We ran r²SCAN+rVV10 on H1 Rb1 Si1 (P2₁/m) and found that its ΔE_f is -0.16 eV/atom.

When Al2 Sc1 Zn1 (P4/mmm) is calculated with DFT-r2SCAN, the ΔE_f is -0.45 eV/atom.

We ran DFT-r2SCAN on Ag1 Se1 Y2 (Cmcm) and found that its ΔE_f is -1.20 eV/atom.

We ran DFT-r2SCAN on Al5 Be4 In4 Li1 N20 Si6 (Pc) and found that its ΔE_f is -1.14 eV/atom.

We ran DFT-r2SCAN on Al1 Ca1 Li1 N2 (P2₁/c) and found that its ΔE_f is -1.23 eV/atom.

When YAg2Ga (P63/mmc) is calculated with DFT-r2SCAN, the ΔE_f is -0.33 eV/atom.

When Co5 Fe1 Ge3 (P6₃/mcm) is calculated with DFT-PBEsol, the ΔE_f is -0.17 eV/atom.

We ran DFT-r2SCAN on Cu4 Nb1 Ni8 Ta3 (Fmm2) and found that its ΔE_f is -0.19 eV/atom.

We ran r²SCAN+rVV10 on BePH3 (C2) and found that its ΔE_f is -0.10 eV/atom.

When In3 Pd4 Sb1 Sr2 (P4̄m2) is calculated with DFT-r2SCAN, the ΔE_f is -0.71 eV/atom.

When Ba2Mg2TeSe3 (Pm) is calculated with DFT (LDA), the ΔE_f is -1.57 eV/atom.

We ran DFT-r2SCAN on As1 Ba5 Ga2 (I4/mcm) and found that its ΔE_f is -0.64 eV/atom.

We ran r²SCAN+rVV10 on Ba2 Ir1 (P3̄m1) and found that its ΔE_f is -0.08 eV/atom.

When O'3-sodium nickel oxide (C2/m) is calculated with BLYP, the ΔE_f is -1.24 eV/atom.

When NaMgAl(SO4)3 (R3c) is calculated with DFT-r2SCAN, the ΔE_f is -2.04 eV/atom.

When Al1 Eu2 O6 Ti1 (P2₁/c) is calculated with DFT-r2SCAN, the ΔE_f is -3.44 eV/atom.